Calculated properties

[r²SCAN+U] Ir1 O9 V3 [C2/c, no. 15]: Froehlich coupling parameter of the electron polaron = 0.985, electron polaron binding energy = 85 meV, average longitudinal optical (LO) phonon energy = 85 meV
[r²SCAN] Ag2PdP2O7 [C2/c]: frequency of the strongest IR mode = 999 cm⁻¹, band strength A of the most intense IR absorption = 2493 km/mol, infrared intensity sum = 7509 km/mol, wavenumber of the highest-lying longitudinal polar phonon = 1183 cm⁻¹
[r²SCAN+rVV10] tetragonal CdZnTe2 (112) [zincblende (110)]/orthorhombic KAuO2 (010) interface: interface separation energy = 0.255 J m-2, shortest distance across the interface = 3.46 angstrom, dipole potential step across the interface = 1.05 eV
[r²SCAN+rVV10 with HSE06 band edges] Bi1 P1 Sr2 Zn1 [P21/m, no. 11], Sr_Zn center, in the growth that favours it most: formation energy in the 0 charge state with the Fermi level at the valence band maximum = 1.77 eV
[r²SCAN+U] Cu7 Mn11 O24 [C2/m, no. 12]: E_f = -1.58 eV per atom
[HSE06 with spin–orbit coupling] Ga2 Ge1 Se1 [I-42d, no. 122]: undoped thermopower S at 900 K with relaxation time inversely proportional to the DOS = -600 uV/K
[r²SCAN] Nb1 Zn1 Zr2 [P4/mmm, no. 123]: orbital-resolved DOS at E_F for Zr 4d (eV⁻¹ per Zr atom) = 1.10, orbital-resolved DOS at E_F for Nb 4d (eV⁻¹ per Nb atom) = 1.23, orbital-resolved DOS at E_F for Zn 3d (eV⁻¹ per Zn atom) = 0.020
[r²SCAN] Sc3Zn2Sn [Cmmm]: Sn 5p electron count per atom (filled states) = 3.4, centre of gravity of the occupied Sn 5p states with respect to the Fermi energy = -2.98 eV
[r²SCAN] Ce3 N2 O1 [Immm, no. 71]: mean atoms-in-molecules (AIM) charge on Ce = 1.67 e, mean atoms-in-molecules (AIM) charge on O = -1.43 e, mean atoms-in-molecules (AIM) charge on N = -1.79 e
[r²SCAN+U] KTl2NpF8 [I-4m2]: μ_Np = 1.84 Bohr magnetons
[r²SCAN] Ni4In [I4/m]: magnitude of the In quadrupole coupling constant = 13.8 MHz, highest-frequency In NQR line = 2.29 MHz
[HISS] Ca1 Ge1 Ir2 Ti1 [I-4m2, no. 119]: calculated energy band gap = 0.00 eV
[r²SCAN] La2 Ni3 Zn5 [P-4m2, no. 115]: La 5d electron count per atom (filled states) = 2.7, centre of gravity of the occupied La 5d states with respect to the Fermi energy = -2.34 eV, La 4f electron count per atom (filled states) = 0.2, centre of gravity of the occupied La 4f states with respect to the Fermi energy = -1.54 eV, Ni 3d electron count per atom (filled states) = 8.9, centre of gravity of the occupied Ni 3d states with respect to the Fermi energy = -1.73 eV
[r²SCAN] Cu3 Sc2 Zn1 [P63/mmc, no. 194]: ratio of absorption cross-section to particle volume for a small sphere suspended in water at wavelengths of 400 to 700 nm = 24 μm²/μm³, ratio of absorption cross-section to particle volume for a small sphere suspended in water at wavelengths of 700 to 1350 nm = 5.1 μm²/μm³
[r²SCAN] Li1 Ru1 Si1 V1 [F-43m, no. 216]: electron effective mass = 0.60 m₀
[r²SCAN+rVV10] ordered PtSe0.5S1.5 [C2/m, no. 12], at 600 K: κ_ph = 29 W/(m K), phonon thermal conductivity of the isotopically pure crystal = 30 W/(m K), κ_lat (grain size 100 nm) = 14 W/(m K), lattice contribution to the thermal diffusivity = 15 mm²/s, volumetric heat capacity at constant volume = 1.94 MJ/(m³ K), heat-capacity-weighted phonon–phonon linewidth in per cent of frequency = 0.83